Computed values

r²SCAN predicts that a neutral vacant N site in LaBN2 in R-3c has a change of the net moment by a vacancy of 0.00 μB.
r²SCAN predicts that a neutral vacant Zn site in potassium zinc oxide K2ZnO2 in Ibam has a change of the net moment by a vacancy of 1.99 μB.
r²SCAN gives a neutral vacant O site in strontium vanadium oxide Sr3V2O8 in R-3m a change of the net moment by a vacancy of 0.00 μB.